Calculated properties

Task: estimate the r2SCAN+D4 result for BiS2 in C2/m.
Answer: net magnetic moment per formula unit 0.00 μB

Task: estimate the HSE06 hybrid DFT result for BH6Li in Fdd2, no. 43.
Answer: magnetic moment 0.00 μB per formula unit

Task: estimate the r2SCAN meta-GGA result for UPtAl intermetallic in P-62m, no. 189.
Answer: net magnetic moment 0.00 μB per formula unit

Q: What does GGA-PBE give for Mg7MnAs4 (magnesium manganese arsenide) in P-42m, no. 111 (remark: another spin order may be lower)?
A: The total spin moment is 3.14 μB per formula unit.

Q: What does GGA-PBE give for Li2MnFeO4 (lithium manganese iron oxide) in P2, no. 3?
A: The magnetic moment is 0.00 μB per formula unit.

Task: estimate the r2SCAN meta-GGA result for LiSc3Rh8Ga4 intermetallic in Pm-3m, no. 221.
Answer: magnetic moment per formula unit 0.00 μB

Q: What does r2SCAN+U give for F4FeMn3O4 in C2, no. 5?
A: The total spin moment is 7.00 μB per formula unit.

Task: estimate the PBE+U result for BaCuNiF7 (barium copper nickel fluoride) in C2, no. 5.
Answer: total magnetic moment 0.00 μB per formula unit

Q: What does r2SCAN meta-GGA give for double perovskite Ba2IrLuO6?
A: The total spin moment is 2.0 μB/formula unit.

Q: What does r2SCAN meta-GGA give for Ca3Rh5In intermetallic in P-3m1, no. 164?
A: The net magnetic moment is 0.00 μB/formula unit.

Task: estimate the r2SCAN+D3 result for GdN (gadolinium nitride) in Fm-3m, no. 225.
Answer: magnetic moment 7.0 μB/formula unit

Q: What does r2SCAN meta-GGA give for TlHgF3 (thallium mercury fluoride) in R3c, no. 161?
A: The net magnetic moment per formula unit is 0.00 μB.